Simulation summary

compound  space group  expt.  method  energy of formation [eV per atom]
trigonal SrYNpO6 (strontium yttrium neptunium oxide)  P-31c, #163  -  r2SCAN meta-GGA  -3.2
Ca3YTe4  P4/mmm  -  r2SCAN meta-GGA  -1.8
orthorhombic TiPdP (titanium palladium phosphide)  Pnma, #62  -  r2SCAN meta-GGA  -1.0
monoclinic Zr3TaMn8 intermetallic  Cm, #8  -  r2SCAN meta-GGA  -0.1
tetragonal In4GaN5 (indium gallium nitride)  I-4, #82  -  vdW-DF-C09  -0.3
tetragonal La2MoO6 (lanthanum molybdenum oxide)  I-42m, #121  -  r2SCAN meta-GGA  -3.1
beta-Ga2O3  C2/m  formation enthalpy -1089.1 kJ/mol (monoclinic, 298 K)  r²SCAN+D3(BJ)-ATM  -2.1
monoclinic C10H10Cl2N2Pd  C2/c, #15  -  r²SCAN+rVV10  -0.1